Formula & Symmetry & Method & Result \\
\hline
La$_6$P$_5$ & C2/m & r²SCAN+rVV10 & shear modulus G 37.9 GPa; elastic modulus (E) 94.5 GPa; Poisson's ratio σ 0.25; crystallographic density D$_x$ 5.04 g/cm^3; bulk modulus (K) 62.3 GPa; universal anisotropy factor A$_U$ 0.82 \\
CoPdZn$_6$ & P4/mmm & r2SCAN & shear modulus G 46.4 GPa; elastic modulus (E) 124 GPa; Poisson's ratio σ 0.34; crystallographic density D$_x$ 8.67 g/cm^3; bulk modulus (K) 126 GPa; universal anisotropy factor A$_U$ 2.8 \\
K2Cu5(OH)4Cl8·2H2O & Pc & r2SCAN & shear modulus G 10.9 GPa; elastic modulus (E) 28.5 GPa; Poisson's ratio σ 0.30; crystallographic density D$_x$ 2.92 g/cm^3; bulk modulus (K) 23.8 GPa; universal anisotropy factor A$_U$ 0.28 \\
Ni$_{21}$Zn$_2$B$_6$ & Fm$\bar{3}$m & r2SCAN & shear modulus G 93.1 GPa; elastic modulus (E) 247 GPa; Poisson's ratio σ 0.33; crystallographic density D$_x$ 8.51 g/cm^3; bulk modulus (K) 236 GPa; universal anisotropy factor A$_U$ 0.02 \\
MnCo$_4$Ge$_6$ & P$\bar{3}$m1 & r2SCAN & shear modulus G 26 GPa; elastic modulus (E) 72 GPa \\